Calculations on Ta2Fe2O7 (C2/m) with r²SCAN+U yield a volume of the unit cell (22 atoms) of 306.7 Å³.
With r2SCAN, we obtain for CaCO3 (C2/c) a volume of the unit cell (40 atoms) of 496.0 Å³ and a volume per atom of 12.40 Å³.
Calculations on PtI2Br (C2/c) with HSE06 yield a volume of the unit cell of 1151 Å³ and a number of formula units Z of 8.
Calculations on SrMgInZn (R3m) with r2SCAN yield a volume of the unit cell (hexagonal axes) of 331.7 Å³ and a number of formula units Z of 3.
With PBE+D3, we obtain for GaFeCo2 (Fm-3m) a volume of the unit cell (Z = 4) of 181.6 Å³ and a volume per atom of 11.35 Å³.
Calculations on Y7Pd2Se2 (Imm2) with PBEsol yield a volume of the unit cell (Z = 2) of 540.8 Å³.
Calculations on cubic zinc cyanide (P-43m) with r2SCAN yield a volume of the unit cell of 203.8 Å³, a number of atoms in the cell of 10 and a volume per atom of 20.38 Å³.
Calculations on AgPS (Pnma) with r²SCANh yield a volume of the unit cell (Z = 4) of 249.2 Å³.
Calculations on AuTa (Cmme) with LAK yield a volume of the unit cell of 149.0 Å³ and a number of formula units Z of 4.
Calculations on antiperovskite ZnFe3N with MACE-MPA-0 (machine-learned potential) yield a volume of the unit cell (Z = 1) of 53.63 Å³ and a volume per atom of 10.73 Å³.
Calculations on LiSc2MoSi2 (P21/m) with r2SCAN yield a volume of the unit cell of 206.5 Å³, a number of formula units Z of 2 and a volume per atom of 17.21 Å³.
With r²SCAN+rVV10, we obtain for In2TiMg (P4/mmm) a volume of the unit cell (4 atoms) of 81.88 Å³.
With r²SCAN+rVV10, we obtain for Mg2PCl (I-42d) a volume of the unit cell of 394.2 Å³, a number of formula units Z of 4 and a volume per atom of 24.64 Å³.
With PET-OMAD-S (machine-learned potential), we obtain for Hg4BeSe3TeS (C2) a volume of the unit cell (Z = 4) of 1054 Å³.
Calculations on PdRb2SeS (C2/m) with MACE-MPA-0 (machine-learned potential) yield a volume of the unit cell of 580.7 Å³ and a number of formula units Z of 4.
Calculations on W4AlS8 (F-43m) with r2SCAN yield a volume of the unit cell of 929.8 Å³ and a number of formula units Z of 4.
With PBE, we obtain for Cs2AgAuBr6 (I4/mmm) a volume of the unit cell of 736.8 Å³, a number of atoms in the cell of 20 and a volume per atom of 36.84 Å³.
With SevenNet-0 (machine-learned potential), we obtain for Ti4La2SrBaO12 (I4/mmm) a volume of the unit cell of 503.3 Å³ and a number of formula units Z of 2.
With MACE-MPA-0 (machine-learned potential), we obtain for MgZnO2 (P-3m1) a volume of the unit cell of 119.2 Å³ and a number of formula units Z of 3.
With PBEsol, we obtain for Mn2SrP2 (P-3m1) a volume of the unit cell of 86.61 Å³ and a number of formula units Z of 1.
With LDA, we obtain for Ca2SeF2 (I4/mmm) a volume of the unit cell of 163.9 Å³ and a number of atoms in the cell of 10.
Calculations on In5P3As2 (Imm2) with GFN1-xTB (tight binding) yield a volume of the unit cell of 542.5 Å³, a number of formula units Z of 2 and a volume per atom of 27.12 Å³.
With MACE-MPA-0 (machine-learned potential), we obtain for Pd3B2 (Imma) a volume of the unit cell of 250.5 Å³, a number of formula units Z of 4 and a volume per atom of 12.53 Å³.
Calculations on AlGa3Ti4 (Pmm2) with r²SCAN+SOC yield a volume of the unit cell of 127.8 Å³ and a number of formula units Z of 1.
Calculations on KCsS (P4/nmm) with PBEsol yield a volume of the unit cell of 206.0 Å³ and a number of atoms in the cell of 6.
Calculations on RuCs2ClBr5 (I4mm) with mBEEF yield a volume of the unit cell (Z = 2) of 655.8 Å³.
With BEEF-vdW, we obtain for AlRu2Th2 (C2/c) a volume of the unit cell of 438.0 Å³ and a number of formula units Z of 4.
Calculations on B2NP (P-4m2) with r2SCAN yield a volume of the unit cell (Z = 2) of 68.90 Å³ and a volume per atom of 8.612 Å³.
Calculations on ScInS3 (Cmc21) with r²SCAN+rVV10 yield a volume of the unit cell (Z = 4) of 465.8 Å³ and a volume per atom of 23.29 Å³.
With r²SCAN+D3(BJ), we obtain for PtSnZrSe6 (P3m1) a volume of the unit cell (9 atoms) of 218.8 Å³ and a volume per atom of 24.31 Å³.
With PBEsol, we obtain for ZrCdRb2O4 (I-4) a volume of the unit cell of 315.8 Å³ and a number of formula units Z of 2.
Calculations on HfZrBa2O6 (P4/mmm) with PBEsol yield a volume of the unit cell of 144.9 Å³ and a number of atoms in the cell of 10.